Simulation summary

Calculations on PbAsSe (Pnna) with r2SCAN+rVV10 yield a near-Fermi-level density of states (DOS, window half-width ≈ 0.4 eV) of 0.375 states/eV per atom.

With LDA, we obtain for HfMnIr2Co2Ga2 (#115) (remark: doubtful: the result may have an error that comes from the set-up or the analysis) a MAE (positive for easy axis) of 0.003 meV atom⁻¹ and a volumetric magnetocrystalline anisotropy Kmc (positive for easy axis, negative for easy plane) of 0.040 MJ/m³.

With r²SCAN, we obtain for WC-type VN (P-6m2) an elastic shear modulus of 278.9 GPa and a Young modulus of 664 GPa. As measured, VN (Fm-3m) has a shear modulus of 159 GPa (isotropic average). As measured, VN (cubic, Fm-3m) has a Young's modulus of 380 GPa (298 K).

Calculations on NaCa2TiCl8 (P2/m) with r2SCAN+U+rVV10 yield a magnetization M of 0.00 μB per atom.

Calculations on Ca4Bi2O9 (#167) with r²SCAN yield a density ρ of 5.17 g cm⁻³, an energy relative to competing phases of 68 meV atom⁻¹ and a cohesive energy Ec of 4.76 eV per atom.

With r²SCAN, we obtain for MgNpO4 (Cmmm) an E_above_hull of 0.0 meV atom⁻¹, a cohesive energy Ec of 5.94 eV per atom, a density ρ of 7.29 g cm⁻³ and a formation energy per atom including spin-orbit coupling of -3.078 eV per atom.

With r2SCAN+U, we obtain for scheelite ErCrO4 a C11 of 279 GPa, a C12 of 146 GPa, a C13 of 106 GPa, a C33 of 236 GPa, a C44 of 63.0 GPa and a C66 of 73.6 GPa.

Calculations on a (111)-oriented surface of TiTa3N4 (#221) (terminated by 4 N, with TiTa3 beneath) with r²SCAN yield a workfunction of 5.44 eV.

Calculations on NbRhPtZn (#119) with r²SCAN yield a 4d orbital population per Nb atom (occupied states) of 4.3, an occupied Nb 4d band centre relative to EF of -3.41 eV, a 4d orbital population per Rh atom (occupied states) of 8.4, an occupied Rh 4d band centre relative to EF of -3.18 eV, a 5d orbital population per Pt atom (occupied states) of 8.9 and an occupied Pt 5d band centre relative to EF of -4.42 eV.

Calculations on C16H16I2O14Zn2 (#5) with r2SCAN+rVV10 shifted to the HSE06 gap yield a long-wavelength refractive index of 1.75, an optical permittivity ε_opt of 3.07, a refractive index at 589 nm of 1.80, a birefringence Δn at long wavelengths of 0.140, an optical birefringence at 589 nm of 0.157 and a V-number of 21.

With r2SCAN shifted to the HSE06 gap, we obtain for GaAl3N4 (Cm) an index of refraction for b-polarized light (589 nm) of 2.07, a refractive index for 589 nm light polarised parallel to the c-axis of 2.08 and a refractive index n at 589 nm for polarisation normal to (100) of 2.11.

With PET-MAD-S 1.6 (machine-learned potential), we obtain for K2CdSnS4 (#121) a GH of 15.31 GPa, a Hill-averaged Young's modulus of 38.64 GPa, an elastic stiffness c11 of 47.57 GPa, an elastic stiffness c12 of 11.07 GPa, an elastic stiffness c13 of 11.21 GPa and an elastic stiffness c33 of 91.33 GPa.

With r2SCAN+rVV10, we obtain for In2Se5 (#9) (temp. 300 K) a third-order anharmonic force in classically sampled thermal configurations as a percent of the harmonic force of 20, a 100 × τ_4ph⁻¹/τ_total⁻¹ for heat-carrying modes of 16 and a percentage contribution of tunneling to thermal conductivity of 8.

Calculations on the Au_Li defect in LiAuF4 (#15) (defect formation energy minimized over growth conditions) with r2SCAN with HSE06 band edges (remark: further charges may be stable) yield a defect formation energy at mid-gap of 1.27 eV.

With HSE, we obtain for NiAs-type CrSe a calculated energy gap of 0.00 eV.

Calculations on SrLaAl (#194) with r²SCAN yield an unsigned quadrupole coupling constant (QCC) of La of 29.8 MHz, a highest-frequency La NQR line of 6.39 MHz, a principal EFG component Vzz at the Al site of 0.42 ×10²¹ V/m², a η of the EFG at Al of 0.00, an unsigned quadrupole coupling constant (QCC) of Al of 1.50 MHz and a highest-frequency Al NQR line of 0.449 MHz.